Simulation summary

r²SCAN predicts that monoclinic RuOF2 [P2_1/c] has an electric field gradient Vzz at Ru of 10.3 ×10²¹ V/m², a Ru-site field-gradient asymmetry parameter of 0.68, a size of the Ru NMR quadrupolar coupling CQ of 115 MHz, a highest ν_NQR(Ru) of 31.9 MHz, an electric field gradient Vzz at O of 6.47 ×10²¹ V/m² and an O-site field-gradient asymmetry parameter of 0.54. r2SCAN+rVV10 predicts that triclinic C5H7N3OS2 [P-1] has an electric field gradient Vzz at O of -14.3 ×10²¹ V/m², an O-site field-gradient asymmetry parameter of 0.15, a size of the O NMR quadrupolar coupling CQ of 8.85 MHz and a highest ν_NQR(O) of 2.64 MHz. r²SCAN predicts that orthorhombic Al2GaRuSc3Ge2 [Amm2] has an electric field gradient Vzz at Ru of 1.56 ×10²¹ V/m², a Ru-site field-gradient asymmetry parameter of 0.90, a size of the Ru NMR quadrupolar coupling CQ of 17.3 MHz, a highest ν_NQR(Ru) of 4.67 MHz, an electric field gradient Vzz at Ga of -9.78 ×10²¹ V/m² and a Ga-site field-gradient asymmetry parameter of 0.46. r2SCAN+U+rVV10 gives monoclinic VTl2I4Br2 [C2/m] an electric field gradient Vzz at Tl of -2.26 ×10²¹ V/m², a Tl-site field-gradient asymmetry parameter of 0.38, an electric field gradient Vzz at V of 2.78 ×10²¹ V/m², a V-site field-gradient asymmetry parameter of 0.13, a size of the V NMR quadrupolar coupling CQ of 3.50 MHz and a highest ν_NQR(V) of 0.748 MHz. r²SCAN gives tetragonal GaAuZr4 [P4/mcc] an electric field gradient Vzz at Zr of 6.61 ×10²¹ V/m², a Zr-site field-gradient asymmetry parameter of 0.21, a size of the Zr NMR quadrupolar coupling CQ of 28.1 MHz, a highest ν_NQR(Zr) of 8.36 MHz, an electric field gradient Vzz at Ga of 7.31 ×10²¹ V/m² and a Ga-site field-gradient asymmetry parameter of 0.00. r²SCAN gives Zr6CoBi2 [P-62m] an electric field gradient Vzz at Co of 8.12 ×10²¹ V/m², a Co-site field-gradient asymmetry parameter of 0.00, a size of the Co NMR quadrupolar coupling CQ of 82.5 MHz, a highest ν_NQR(Co) of 17.7 MHz, an electric field gradient Vzz at Bi of 2.35 ×10²¹ V/m² and a Bi-site field-gradient asymmetry parameter of 0.00. r2SCAN+rVV10 gives triclinic BiMg3Sb [P-1] an electric field gradient Vzz at Bi of -15.9 ×10²¹ V/m², a Bi-site field-gradient asymmetry parameter of 0.21, a size of the Bi NMR quadrupolar coupling CQ of 162 MHz, a highest ν_NQR(Bi) of 26.9 MHz, an electric field gradient Vzz at Sb of 3.52 ×10²¹ V/m² and a Sb-site field-gradient asymmetry parameter of 0.36. r2SCAN+rVV10 gives monoclinic NpLaRb2Se4 [P2/m] an electric field gradient Vzz at La of 4.63 ×10²¹ V/m², a La-site field-gradient asymmetry parameter of 0.17, a size of the La NMR quadrupolar coupling CQ of 23.1 MHz and a highest ν_NQR(La) of 4.93 MHz. r2SCAN+U gives triclinic W2Ni2CaSr3O12 [P1] an electric field gradient Vzz at Ca of -2.50 ×10²¹ V/m², a Ca-site field-gradient asymmetry parameter of 0.39, a size of the Ca NMR quadrupolar coupling CQ of 2.46 MHz and a highest ν_NQR(Ca) of 0.520 MHz. r2SCAN+rVV10 predicts that triclinic AgPbBF6 [P1] has an electric field gradient Vzz at Ag of -11.3 ×10²¹ V/m², an Ag-site field-gradient asymmetry parameter of 0.44, an electric field gradient Vzz at Pb of 19.7 ×10²¹ V/m², a Pb-site field-gradient asymmetry parameter of 0.08, an electric field gradient Vzz at B of -0.035 ×10²¹ V/m² and a B-site field-gradient asymmetry parameter of 0.49. r²SCAN predicts that tetragonal Rh4MnY2P3 [P-4m2] has an electric field gradient Vzz at Y of -3.06 ×10²¹ V/m², an Y-site field-gradient asymmetry parameter of 0.44, an electric field gradient Vzz at Mn of 0.36 ×10²¹ V/m², a Mn-site field-gradient asymmetry parameter of 0.00, a size of the Mn NMR quadrupolar coupling CQ of 2.85 MHz and a highest ν_NQR(Mn) of 0.855 MHz. r²SCAN gives tetragonal Ag2Mg4Ca [P4_2/mnm] an electric field gradient Vzz at Ca of 0.61 ×10²¹ V/m², a Ca-site field-gradient asymmetry parameter of 0.22, a size of the Ca NMR quadrupolar coupling CQ of 0.597 MHz, a highest ν_NQR(Ca) of 0.127 MHz, an electric field gradient Vzz at Mg of 0.99 ×10²¹ V/m² and a Mg-site field-gradient asymmetry parameter of 0.23. r²SCAN gives rhombohedral AuCoS2 [R-3m] an electric field gradient Vzz at Co of 3.87 ×10²¹ V/m², a Co-site field-gradient asymmetry parameter of 0.00, a size of the Co NMR quadrupolar coupling CQ of 39.3 MHz, a highest ν_NQR(Co) of 8.42 MHz, an electric field gradient Vzz at S of 4.50 ×10²¹ V/m² and a S-site field-gradient asymmetry parameter of 0.00. r2SCAN+rVV10 predicts that monoclinic WV3Se8 [Cm] has an electric field gradient Vzz at W of -21.7 ×10²¹ V/m² and a W-site field-gradient asymmetry parameter of 0.56. r²SCAN gives orthorhombic AlGaIr [Pnma] an electric field gradient Vzz at Ga of -7.27 ×10²¹ V/m², a Ga-site field-gradient asymmetry parameter of 0.56, a size of the Ga NMR quadrupolar coupling CQ of 30.1 MHz, a highest ν_NQR(Ga) of 15.8 MHz, an electric field gradient Vzz at Al of -1.76 ×10²¹ V/m² and an Al-site field-gradient asymmetry parameter of 0.33. r2SCAN+rVV10 predicts that monoclinic Rb6I3BrCl2 [C2/m] has an electric field gradient Vzz at Br of -2.26 ×10²¹ V/m², a Br-site field-gradient asymmetry parameter of 0.03, a size of the Br NMR quadrupolar coupling CQ of 16.8 MHz, a highest ν_NQR(Br) of 8.42 MHz, an electric field gradient Vzz at Cl of -0.70 ×10²¹ V/m² and a Cl-site field-gradient asymmetry parameter of 0.04. r2SCAN+rVV10 predicts that monoclinic Hf2ScSr3As6 [C2/m] has an electric field gradient Vzz at Sc of -0.53 ×10²¹ V/m², a Sc-site field-gradient asymmetry parameter of 0.03, a size of the Sc NMR quadrupolar coupling CQ of 2.83 MHz, a highest ν_NQR(Sc) of 0.606 MHz, an electric field gradient Vzz at Hf of -2.53 ×10²¹ V/m² and a Hf-site field-gradient asymmetry parameter of 0.02. r²SCAN predicts that tetragonal ZnCo2Nb [P4/mmm] has an electric field gradient Vzz at Nb of -2.41 ×10²¹ V/m², a Nb-site field-gradient asymmetry parameter of 0.46, a size of the Nb NMR quadrupolar coupling CQ of 18.6 MHz, a highest ν_NQR(Nb) of 3.05 MHz, an electric field gradient Vzz at Co of -3.91 ×10²¹ V/m² and a Co-site field-gradient asymmetry parameter of 0.46. r2SCAN+rVV10 gives monoclinic PbTlKS2 [C2/m] an electric field gradient Vzz at Pb of -30.8 ×10²¹ V/m² and a Pb-site field-gradient asymmetry parameter of 0.66. r²SCAN predicts that ZnIn2TiO6 [R3] has an electric field gradient Vzz at Zn of 6.66 ×10²¹ V/m², a Zn-site field-gradient asymmetry parameter of 0.00, a size of the Zn NMR quadrupolar coupling CQ of 19.6 MHz, a highest ν_NQR(Zn) of 5.89 MHz, an electric field gradient Vzz at Ti of 2.54 ×10²¹ V/m² and a Ti-site field-gradient asymmetry parameter of 0.00. r2SCAN+U predicts that tetragonal Mo4Sr3BaO12 [P4/nmm] has an electric field gradient Vzz at Ba of -2.31 ×10²¹ V/m², a Ba-site field-gradient asymmetry parameter of 0.00, a size of the Ba NMR quadrupolar coupling CQ of 13.2 MHz and a highest ν_NQR(Ba) of 6.60 MHz. r²SCAN predicts that monoclinic CdSrB2O5 [C2/c] has an electric field gradient Vzz at Cd of 6.81 ×10²¹ V/m² and a Cd-site field-gradient asymmetry parameter of 0.57. r2SCAN+rVV10 predicts that rhombohedral Hg2TlLiI6 [R-3] has an electric field gradient Vzz at Li of 0.00 ×10²¹ V/m², an electric field gradient Vzz at Tl of 0.32 ×10²¹ V/m², a Tl-site field-gradient asymmetry parameter of 0.00, an electric field gradient Vzz at I of 54.4 ×10²¹ V/m², an I-site field-gradient asymmetry parameter of 0.35 and a size of the I NMR quadrupolar coupling CQ of 906 MHz. r²SCAN gives CmCrPo2O [C2/m] an electric field gradient Vzz at O of 2.69 ×10²¹ V/m², an O-site field-gradient asymmetry parameter of 0.44, a size of the O NMR quadrupolar coupling CQ of 1.67 MHz and a highest ν_NQR(O) of 0.483 MHz.